Compound; Space group; Case; Method; Result; expt.
gamma-Na2BeF4; Pnma; -; r²SCAN; "density 2.53 g/cm³; energy above competing phases -30 meV/atom; cohesive energy 4.60 eV/atom"; density 2.475 g/cm³ (orthorhombic S1_2)
cubic barium dichloride; -; at a pressure of 6 GPa; PBEsol+D3; calculated band gap 5.91 eV; -